Calculated properties

Crystal	Space group	System	Functional	Result
Zn2BeO3	Imm2, No. 44	electron carriers	HSE06 + spin-orbit coupling	Seebeck coefficient at 600 K (doping 1e+18 per cm³) -443 μV/K; Seebeck coefficient at 600 K (doping 1e+19 per cm³) -250 μV/K; Seebeck coefficient at 600 K (doping 1e+20 per cm³) -91 μV/K
ZrCu4Ga	F-43m, No. 216	-	DFT-HSE06	formation energy -0.1 eV/atom
CaMgPd2Ga2	P-3m1	-	DFT-r2SCAN	daylight through a 10 nm film 39 %; width of hyperbolic range 0.00 eV; mean interband ε2 from 800 to 2500 nm 25
Sr2AuGa3	Pmm2, No. 25	-	DFT-r2SCAN	log moment slope with log volume -1.51; hydrostatic bulk modulus 46.2 GPa